Calculated properties

Au₄Al (space group C2/m, monoclinic) was studied in GGA-PBEsol, where its mean distance from the Au site to its 12 nearest neighbours equals 2.916 Å.